r2SCAN+rVV10 gives K₂NaIrCl₆ [I4/m, #87] a dNN(Ir–Cl) of 2.35 Å, a dNN(Na–Cl) of 2.67 Å and a dNN(K–Cl) of 3.18 Å.

r²SCAN predicts that Ti₂V₄Al₃ [C2/m, #12] has a distance between nearest aluminum atoms of 2.58 Å, a distance between nearest vanadium atoms of 2.62 Å, a dNN(Ti–V) of 2.64 Å and a dNN(V–Al) of 2.66 Å.

r²SCAN predicts that IrCu4Zn3 [Immm] has a dNN(Cu–Zn) of 2.49 Å, a distance between nearest copper atoms of 2.57 Å and a dNN(Ir–Zn) of 2.58 Å.

r²SCAN predicts that NiPtSb [P21/m] has a dNN(Ni–Sb) of 2.51 Å and a dNN(Pt–Sb) of 2.62 Å.

r2SCAN+rVV10 predicts that C₇H₅Cl₂FN₂O₃ [P1̄, #2] has a distance between nearest carbon atoms of 1.38 Å and a dNN(C–Cl) of 1.72 Å.

r²SCAN gives RuPdPt₄ [P4/mmm, #123] a dNN(Ru–Pt) of 2.70 Å, a distance between nearest palladium atoms of 2.75 Å and a distance between nearest platinum atoms of 2.75 Å.

r²SCAN gives Ti₅Sn₃O [P6₃/mcm, #193] a dNN(Ti–O) of 2.22 Å, a distance between nearest titanium atoms of 2.70 Å and a dNN(Ti–Sn) of 2.78 Å.

r²SCAN predicts that Pu [P6₃/mmc, #194] has a distance between nearest plutonium atoms of 3.26 Å.

r²SCAN gives KGd2NbO6 [C2/m] a dNN(Nb–O) of 1.84 Å, a dNN(Gd–O) of 2.26 Å and a dNN(K–O) of 2.57 Å.

r²SCAN predicts that TiTaCo₂ [P4/mmm, #123] has a dNN(Ti–Co) of 2.60 Å and a dNN(Ta–Co) of 2.65 Å.

r²SCAN predicts that NbCrIr₆ [P6̄m2, #187] has a dNN(Cr–Ir) of 2.69 Å, a distance between nearest iridium atoms of 2.69 Å and a dNN(Nb–Ir) of 2.73 Å.

r2SCAN+U+rVV10 predicts that Rb₂NaCu₂Br₆ [C2/m, #12] has a dNN(Cu–Br) of 2.32 Å, a dNN(Na–Br) of 2.89 Å and a dNN(Rb–Br) of 3.42 Å.

r²SCAN predicts that Nb4CoAs [P4/mcc] has a distance between nearest arsenic atoms of 2.54 Å, a distance between nearest cobalt atoms of 2.54 Å and a dNN(Nb–Co) of 2.57 Å.

r²SCAN gives RbLi₄Cu₃Cl₁₂ [Im3̄, #204] a dNN(Cu–Cl) of 2.25 Å, a dNN(Li–Cl) of 2.57 Å and a dNN(Rb–Cl) of 3.44 Å.

r2SCAN+rVV10 gives MgIn₂Te₄ [I4̄2m, #121] a dNN(Mg–Te) of 2.80 Å and a dNN(In–Te) of 2.81 Å.

r²SCAN gives Ca₂La₄Ti₅O₁₈ [R3̄m, #166] a dNN(Ti–O) of 1.85 Å, a dNN(La–O) of 2.51 Å and a dNN(Ca–O) of 2.64 Å.